* Nb5CuB3 [C2/m, No. 12]: DFT-r2SCAN net magnetic moment 0.00 μB per formula unit